Simulation summary

* ScTi5N6 (10-1) (space group C2/m, no. 12): the study of adsorption in HSE06 (starting from r2SCAN's structures) HSE06 adsorption energy of H 0.20 eV